Calculated properties

When the V_B defect in dolomite-type MgSnB₂O₆ is calculated with r²SCAN with HSE06 band edges, the (2+/+) charge transition level above the VBM is 1.11 eV, the (2+/+) charge transition level below the CBM is 4.73 eV, the (+/0) charge transition level above the VBM is 2.72 eV, the donor ionization energy (+/0) is 3.12 eV, the acceptor ionization energy (0/−) is 2.87 eV and the (0/−) charge transition level below the CBM is 2.97 eV.

We ran HSE on the Mn_Sb defect in antimony(III) sulfide in C2/m (Wyckoff 4i, at 0.13 0 0.49 in direct coordinates) and found that its acceptor ionization energy (0/−) is 0.25 eV and its (0/−) charge transition level below the CBM is 1.36 eV.

When the V_O defect in C-type yttrium(III) oxide is calculated with HSE (remark: at or just beyond a band edge in HSE06), the (−/2−) charge transition level above the VBM is 5.86 eV and the (−/2−) charge transition level below the CBM is -0.20 eV.

We ran r²SCAN on the V_Si-V_Si complex in elemental silicon (remark: at or just beyond a band edge in HSE06) and found that its (2+/+) charge transition level above the VBM is -0.24 eV.

We ran r²SCAN with HSE06 band edges on interstitial H in SrCa5O6 in C2/m and found that its (+/−) charge transition level above the VBM is 3.52 eV and its (+/−) charge transition level below the CBM is 1.67 eV.

We ran r²SCAN with HSE06 band edges on the Geᵢ defect in BeGeAs₂ in I4̄2d and found that its (2+/0) charge transition level above the VBM is 0.62 eV and its (2+/0) charge transition level below the CBM is 0.68 eV.

When the Al_Zn defect in Zn₈Se₇S in F4̄3m (16e site (0.13, 0.13, 0.13)) is calculated with HSE, the (+/0) charge transition level above the VBM is 2.44 eV and the donor ionization energy (+/0) is 0.02 eV.

When the Al_Mg defect in orthorhombic magnesium germanium nitride is calculated with r²SCAN with HSE06 band edges (remark: further charges may be stable), the (+/0) charge transition level above the VBM is 4.09 eV and the donor ionization energy (+/0) is 0.05 eV.

When the V_As defect in Zn₂Si₂As₃P in C2 (direct coordinates 0.25 0.76 0.26, Wyckoff symbol 4c) is calculated with DD-RSH-CAM, the (+/0) charge transition level above the VBM is 0.64 eV, the donor ionization energy (+/0) is 1.16 eV, the acceptor ionization energy (0/−) is 0.72 eV and the (0/−) charge transition level below the CBM is 1.07 eV.

When the O_N defect in boron nitride in F4̄3m is calculated with PBE0, the (+/−) charge transition level above the VBM is 5.80 eV.

When the V_Si defect in zirconium(IV) silicate in I4₁/amd is calculated with PBE0 (remark: the host may rearrange around v_Si(-1); v_Si can rearrange into a lower defect), the (−/4−) charge transition level above the VBM is 3.32 eV.

We ran r²SCAN+rVV10 with HSE06 band edges on the V_O defect in stannous monofluorophosphate in P2₁/c (4e site (0.24, 0.58, 0.98)) (remark: further charges may be stable) and found that its (2+/0) charge transition level above the VBM is 1.49 eV and its (2+/0) charge transition level below the CBM is 2.96 eV.